Simulation summary

Within DFT (r2SCAN), monoclinic K₃Li₂ZnF₈ (C2/m, monoclinic) is found to have an abs(C_Q) for Zn of 6.17 MHz and a highest ν_NQR(Zn) of 1.68 MHz. tetragonal Cs₂Rb₅O₂Cl₃ (I4/mmm, tetragonal) was studied in r2SCAN+rVV10, where its occupation n_3p per Cl atom equals 5.8 and its mean energy of the filled chlorine 3p states measured from the valence band edge equals -4.22 eV. orthorhombic La₂CeIn₂ (Immm, orthorhombic) was studied in PET-OMat-S (machine-learned potential) (remark: doubtful: it relaxed to a cell whose proportions differ from the given one's by over 8%), where its atomic volume equals 33 Å3/atom. Within DFT (r2SCAN), Li on Zn's site next to W on In's site in InGaZnO4 (P2/m) (an ordered alloy) is found to have a (+2/+1) defect level above the top of the valence band of 1.51 eV and a (+1/0) defect level above the top of the valence band of 2.14 eV. Within TPSS, tetragonal Fr₂MoOBr₅ (I4mm, tetragonal) is found to have a largest on-site spin moment of 0.833 μ_B. tetragonal LaY₂O₄I (P4/mmm, tetragonal) was studied in DFT (r2SCAN), where its atomic volume equals 19 Å3/atom. Within DFT (r2SCAN), monoclinic CaEuAl₃O₇ (P2₁, monoclinic) is found to have an atomic volume of 13 Å3/atom. Within DFT (PBEsol), tetragonal YScIn₂N₄ (P4/mmm, tetragonal) (remark: doubtful) is found to have a lowest zone-center optical phonon frequency (negative if imaginary) of -118.2 1/cm. Within hybrid DFT (HSE06), hexagonal Mg₃BN₃ (P6₃/mmc, hexagonal) is found to have a calculated band gap of 2.6 eV. cubic Fr₂LuAgBr₆ (Fm3̄m, cubic) ([110] axis strained uniaxially by +0.75%) was studied in DFT (r2SCAN), where its calculated band gap equals 3.5 eV. Within r2SCAN with HSE06 band edges, the V₃Pd–SiGe(110) interface (remark: this method failed its lab check) is found to have an electron Schottky barrier of 0.66 eV and a hole Schottky barrier of 0.37 eV. Within DFT (r2SCAN), BaMg2In4Ga (R-3m) is found to have an average Bader charge of Ba of 1.21 e, an average Bader charge of Mg of 1.31 e, an average Bader charge of In of -0.89 e and an average Bader charge of Ga of -0.26 e. Within DFT (r2SCAN), rhombohedral ScInSe₂ (R3m, rhombohedral) is found to have a D(E) averaged from about 0.4 eV below to about 0.4 eV above E_F of 0.113 states/eV per atom. Within DFT (r2SCAN), rhombohedral ordered Ba₀.₅Sr₀.₅F (R3̄m, rhombohedral) is found to have an atomic volume of 28 Å3/atom. Within DFT (r2SCAN), triclinic AgPd(BF₄)F₂ (P1, triclinic) is found to have an average atomic basin volume of silver from Bader analysis of 20.3 Å3, an average atomic basin volume of palladium from Bader analysis of 19.5 Å3, an average atomic basin volume of boron from Bader analysis of 1.0 Å3 and an average atomic basin volume of fluorine from Bader analysis of 14.0 Å3. CaRu2GeN (Cmcm) was studied in DFT (r2SCAN), where its occupation n_2p per N atom equals 4.0 and its mean energy of the filled nitrogen 2p states measured from the Fermi level equals -5.57 eV. Pd2AsSe (P21/c) was studied in DFT (r2SCAN), where its zz component of the As electric-field-gradient tensor in its principal axis system equals 7.26 ×10²¹ V/m², its η_Q(As) equals 0.50, its abs(C_Q) for As equals 54.6 MHz, its highest ν_NQR(As) equals 28.4 MHz, its zz component of the Se electric-field-gradient tensor in its principal axis system equals 4.24 ×10²¹ V/m² and its η_Q(Se) equals 0.80. cubic VCoSi (F4̄3m, cubic) (carriers: holes) was studied in PBEsol, with HSE06's band energies, where its μ_h (best axis, full matrix elements) equals 58 cm2/V·s, its weighted hole mobility μ(m*_DOS/m_e)^(3/2) equals 520 cm2/V·s, its hole transport relaxation time τ_h equals 46 fs, its abs(S) at n_h = 10¹⁸ cm⁻³ (same model) equals 650 uV/K, its acoustic-phonon share of the inverse hole mobility 1/μ_h (nearest 5%) equals 20 % and its hole density-of-states effective mass (HSE06 bands) equals 4.31 m0. cubic TiPdCuZn (F4̄3m, cubic) was studied in DFT (r2SCAN), where its real part of the dielectric function at 633 nm equals -0.31 and its absorptive part ε_2 of the complex permittivity for 633 nm light equals 15. orthorhombic Co₅Pt₆ (Immm, orthorhombic) was studied in DFT (r2SCAN), where its E_form equals -0.1 eV/atom. Within DFT (r2SCAN), orthorhombic Y₂Mg (Cmcm, orthorhombic) is found to have a spectral reflectance R(λ) at 450 nm of 58 %, a spectral reflectance R(λ) at 550 nm of 58 %, a spectral reflectance R(λ) at 633 nm of 55 % and a spectral reflectance R(λ) at 650 nm of 54 %. The (112̄1) face of hexagonal Zr₅Al₃C (P6₃/mcm, hexagonal) was studied in DFT (r2SCAN), where its γ_surf equals 1.9 J/m². Within DFT (r2SCAN), Ba2PdIrO6 (I4/m) is found to have a net magnetization of 0.0 Bohr magnetons per atom. The (010) face of lisiguangite (BiCuPtS₃) (terminated by BiCuPtS₃ over BiCuPtS₃) was studied in DFT (r2SCAN), where its offset of the empty surface band minimum below the bulk CBM equals 0.19 eV and its isotropic part of the surface stress tensor (positive for tension) equals 1.2 N/m.